Calculated properties

Calculations on ZnBeC₂O₆ (No. 122) with HSE06 yield a magnetic moment per formula unit of 0.00 μB.